DFT results

1. monoclinic Sr2ZnF6 (space group P2_1/c, No. 14): r2SCAN + spin-orbit coupling valence-band spin splitting Δv 0.00 meV, valence-band spin-splitting constant 0.00 eV Å, spin-orbit-induced spin splitting in the conduction band 0.00 meV, SOC-induced spin-splitting parameter α (conduction band) 0.00 eV Å